First-principles data

| formula | symmetry | theory | remark | share of the equilibrium shape on its main form of face [%] |
|---|---|---|---|---|
| ScZrNi2Sn2 | R3m, No. 160 | r2SCAN+rVV10 | 33% if the elements aren't told apart | 28 |